Calculated properties

[rev-vdW-DF2] matlockite-type BaIF (space group P4/nmm): net magnetic moment = 0.00 μB/atom
[r2SCAN] orthorhombic Pb₂BiO₂(AsO₄) (space group Cmc2₁, #36): net magnetic moment = 0.00 μB/atom
[PBE] rhombohedral Mg₃B₂O₂ (space group R3̄m, #166): net magnetic moment = 0.00 μB/atom
[r2SCANh] gamma-CuBr: net magnetic moment = 0.00 μB/atom
[r2SCAN+rVV10] Ir3Te4 (space group R-3m): net magnetic moment = 0.00 μB/atom
[r2SCAN] monoclinic RhZn₁₃ (space group C2/m, #12): net magnetic moment = 0.00 μB/atom
[r2SCAN+rVV10] monoclinic K₃BO₃ (space group P2₁/c, #14): net magnetic moment = 0.00 μB/atom
[r2SCAN+rVV10] LiAlTe3 (space group Cc): net magnetic moment = 0.00 μB/atom